First-principles data

Task: estimate the r2SCAN0 result for Ag2Al2S2TeSe in P1 (P1 order with 50% unlike pairs) (remark: doubtful: it includes the strain energy of another functional's geometry).
Answer: total energy with respect to the P1 configuration with 67% unlike-atom pairs 193.2 meV atom⁻¹